DFT results

r2SCAN+rVV10, for the best-conducting or the mean polarisation gives PbW2O2Cl6 (space group Immm, No. 71) a threshold energy for interband transitions to give ε″ = 1 (most conductive or averaged polarisation) of 0.31 eV and a first plasmon energy E_p (best-conducting or mean polarisation) of 2.22 eV.
r2SCAN, for the best-conducting or the mean polarisation predicts that BaBiO3 (space group Pm-3m) has a threshold energy for interband transitions to give ε″ = 1 (most conductive or averaged polarisation) of 2.73 eV and a first plasmon energy E_p (best-conducting or mean polarisation) of 1.80 eV.
r2SCAN+rVV10, for the best-conducting or the mean polarisation predicts that CsCu3S3 (space group P-62m, No. 189) has a threshold energy for interband transitions to give ε″ = 1 (most conductive or averaged polarisation) of 0.43 eV and a first plasmon energy E_p (best-conducting or mean polarisation) of 2.44 eV.
r2SCAN+rVV10, for the best-conducting or the mean polarisation predicts that KCo2Se2 (space group I4/mmm, No. 139) has a threshold energy for interband transitions to give ε″ = 1 (most conductive or averaged polarisation) of 0.67 eV and a first plasmon energy E_p (best-conducting or mean polarisation) of 14.43 eV.
r2SCAN, for the best-conducting or the mean polarisation gives CsTh2Te6 (space group Immm) a threshold energy for interband transitions to give ε″ = 1 (most conductive or averaged polarisation) of 1.13 eV and a first plasmon energy E_p (best-conducting or mean polarisation) of 11.96 eV.
r2SCAN+rVV10, for the best-conducting or the mean polarisation gives Ca2AlSiI (space group R3m, No. 160) a threshold energy for interband transitions to give ε″ = 1 (most conductive or averaged polarisation) of 0.68 eV.
r2SCAN, for the best-conducting or the mean polarisation gives NbBr2F2 (space group I4/mmm, No. 139) a threshold energy for interband transitions to give ε″ = 1 (most conductive or averaged polarisation) of 1.90 eV and a first plasmon energy E_p (best-conducting or mean polarisation) of 0.70 eV.
r2SCAN+rVV10, for the best-conducting or the mean polarisation predicts that K2Ag3BH4 (space group R3, No. 146) has a threshold energy for interband transitions to give ε″ = 1 (most conductive or averaged polarisation) of 3.26 eV and a first plasmon energy E_p (best-conducting or mean polarisation) of 3.06 eV.